DFT results

Crystal; Symmetry; Functional; Result
NbO6Sr2Ta; Fm-3m; r2SCAN meta-GGA; "dip position in the reflection spectrum 420 nm; reflectance at the dip 2 %"
CGe3Sm5; P63/mcm; r2SCAN meta-GGA; "orbital-resolved DOS at EF for Sm 5d (eV⁻¹ per Sm atom) 0.81; orbital-resolved DOS at EF for Ge 4s (eV⁻¹ per Ge atom) 0.007; orbital-resolved DOS at EF for Ge 4p (eV⁻¹ per Ge atom) 0.84; orbital-resolved DOS at EF for C 2p (eV⁻¹ per C atom) 0.90"